## VP$_4$ in C2/m, No. 12
PBEsol results
volume of the conventional unit cell: 151.4 Å³
number of formula units Z: 2

## WNb$_4$ in I4/m, No. 87
MACE-MPA-0 (machine-learned potential) results
volume of the conventional unit cell: 177.7 Å³
number of atoms in the cell: 10

## C11b NbSi$_2$ in I4/mmm, No. 139
MACE-MPA-0 (machine-learned potential) results
volume of the conventional unit cell (Z = 2): 88.31 Å³
volume per atom: 14.72 Å³

## In$_2$Pd$_2$Ni$_4$N in I4/mmm, No. 139
r2SCAN results
volume of the conventional unit cell: 233.8 Å³
number of formula units Z: 2
volume per atom: 12.99 Å³

## Al$_3$PtRh$_2$ in P4/mmm, No. 123
LAK results
volume of the conventional unit cell: 83.64 Å³
number of atoms in the cell: 6

## BiIn3O6 in R3
SevenNet-0 (machine-learned potential) results
volume of the conventional unit cell (hexagonal axes, Z = 3): 423.0 Å³

## ScGaAs$_2$ in R3m, No. 160
PBE results
volume of the conventional unit cell (hexagonal axes): 317.1 Å³
number of atoms in the cell: 12

## C$_{15}$H$_{11}$NO$_2$S$_6$ in P-1, No. 2
r2SCAN+rVV10 results
volume of the conventional unit cell (Z = 2): 821.8 Å³
volume per atom: 11.74 Å³

## Zr2Ga3Al3 in I-4m2
PET-OMAD-S (machine-learned potential) results
volume of the conventional unit cell: 267.6 Å³
number of formula units Z: 2

## CuSrH$_3$ in Cmc2$_1$, No. 36
r2SCAN results
volume of the conventional unit cell (Z = 4): 246.9 Å³

## chalcopyrite BeCN2 in I-42d
PBEsol results
volume of the conventional unit cell: 97.18 Å³
number of atoms in the cell: 16

## BiMgRbBr$_6$ in P312, No. 149
HSE06 results
volume of the conventional unit cell: 346.6 Å³
number of formula units Z: 1
volume per atom: 38.51 Å³

## LuCsS$_2$ in P6$_3$/mmc, No. 194
MACE-MPA-0 (machine-learned potential) results
volume of the conventional unit cell: 225.0 Å³
number of atoms in the cell: 8
volume per atom: 28.13 Å³

## Si
PET-OMat-S (machine-learned potential) results
volume of the conventional unit cell: 163.4 Å³
number of atoms in the cell: 8

## NiAs-type BaO
mBEEF results
volume of the conventional unit cell (4 atoms): 82.85 Å³

## B27-TiB
PET-OMATPES (a learned potential that was trained on r2SCAN), at its own relaxed structure and not DFT's results
volume of the conventional unit cell (Z = 4): 84.96 Å³

## KCl
PET-OMAD-S (machine-learned potential) results
volume of the conventional unit cell: 243.2 Å³
number of formula units Z: 4

## BiSnIn in Cm, No. 8
PBEsol results
volume of the conventional unit cell: 165.2 Å³
number of formula units Z: 2

## TeMoO$_6$ in P4/mbm, No. 127
LDA results
volume of the conventional unit cell: 201.8 Å³
number of formula units Z: 2

## Pb3CdSeTe3 in Amm2
PET-OMAD-S (machine-learned potential) results
volume of the conventional unit cell (16 atoms): 502.5 Å³

## NiSi in Pmmn
PBE results
volume of the conventional unit cell (Z = 2): 46.76 Å³

## MnAl5 in P-62m
vdW-DF3-opt1 results
volume of the conventional unit cell (6 atoms): 85.04 Å³

## YGa3 in Pm-3m
MACE-MPA-0 (machine-learned potential) results
volume of the conventional unit cell: 78.60 Å³
number of formula units Z: 1
volume per atom: 19.65 Å³

## SrCa3Hf4Sb8 in R-3m
PBEsol results
volume of the conventional unit cell (hexagonal axes): 1316 Å³
number of formula units Z: 3
volume per atom: 27.42 Å³

## Ti2Co3Sn2 in R3m
r2SCAN results
volume of the conventional unit cell (hexagonal axes, 21 atoms): 318.2 Å³

## Ga$_4$PtIr$_3$ in P4/mmm, No. 123
r2SCAN results
volume of the conventional unit cell: 113.0 Å³
number of atoms in the cell: 8

## AuPd$_6$Zr in P4/mmm, No. 123
PBEsol results
volume of the conventional unit cell: 123.2 Å³
number of formula units Z: 1

## RhLaF$_6$ in R-3, No. 148
WC results
volume of the conventional unit cell (hexagonal axes): 425.2 Å³
number of atoms in the cell: 24
volume per atom: 17.72 Å³

## SnHf$_4$C$_3$ in P6$_3$/mmc, No. 194
PET-OMAD-S (machine-learned potential) results
volume of the conventional unit cell: 234.6 Å³
number of formula units Z: 2

## Pb$_3$Au$_6$Nb$_2$Ta in Cmmm, No. 65
SOGGA results
volume of the conventional unit cell (24 atoms): 467.4 Å³

## Li$_2$BF$_5$ in I4$_1$/amd, No. 141
PET-MAD-S 1.6 (machine-learned potential) results
volume of the conventional unit cell (Z = 4): 315.6 Å³

## Pt3Cu in I4/mmm
r2SCAN results
volume of the conventional unit cell (Z = 2): 115.6 Å³